{"compound": "CuO3Ta", "space_group": "R-3c", "method": "r²SCANh", "electronic permittivity": 6.67, "lowest optical vibration at Γ [cm⁻¹]": 45, "highest vibration at Γ, with the longitudinal shift [cm⁻¹]": 879}
{"compound": "zirconia", "space_group": "Pca21", "system": "Pt_{Zr}, in the growth limit that most favours this defect", "method": "r²SCAN with HSE06 band edges", "formation energy with Fermi level at valence band top (charge +2) [eV]": -0.23, "formation energy with Fermi level at valence band top (charge +1) [eV]": 0.43, "formation energy with Fermi level at valence band top (charge 0) [eV]": 1.66, "formation energy with Fermi level at valence band top (charge -1) [eV]": 4.51, "formation energy with Fermi level at valence band top (charge -2) [eV]": 7.55, "formation energy with Fermi level at valence band top (charge -3) [eV]": 12.01}
{"compound": "TiMn2Se6", "space_group": "P-3m1", "method": "mBEEF", "magnetic moment [μB per atom]": 0.67}
{"compound": "BiOS", "space_group": "I4/mmm", "system": "(112) facet, top layer Bi, then S, from the bulk band edges", "method": "DFT-HSE06", "surface ionization energy [eV]": 4.81}
{"compound": "dititanium carbide", "space_group": "Pnma", "system": "(100) facet, 14.9 Å thick film", "method": "DFT (LDA)", "remark": "doubtful: it includes the strain energy of another functional's geometry", "surface energy [J/m²]": 3.11}
{"compound": "FeGe2Y", "space_group": "Pnma", "method": "DFT-r2SCAN", "field gradient Vzz (Y) [×10²¹ V/m²]": -2.22, "field gradient's asymmetry (Y)": 0.89, "field gradient Vzz (Fe) [×10²¹ V/m²]": -1.42, "field gradient's asymmetry (Fe)": 0.47}
{"compound": "Rh2Sc3Si3", "space_group": "Cmcm", "method": "DFT-r2SCAN", "electrons per atom (filled shells, Sc 3d)": 1.8, "band centre from the Fermi level (filled shells, Sc 3d) [eV]": -2.12, "electrons per atom (filled shells, Rh 4d)": 8.4, "band centre from the Fermi level (filled shells, Rh 4d) [eV]": -3.24, "electrons per atom (filled shells, Si 3p)": 3.1, "band centre from the Fermi level (filled shells, Si 3p) [eV]": -3.33}
{"compound": "C2Ga2Mo3Ta", "space_group": "P3m1", "method": "DFT-r2SCAN", "elastic constant (C11) [GPa]": 312, "elastic constant (C12) [GPa]": 100, "elastic constant (C13) [GPa]": 178, "elastic constant (C33) [GPa]": 298, "elastic constant (C44) [GPa]": 146, "elastic constant (C14) [GPa]": -3.8}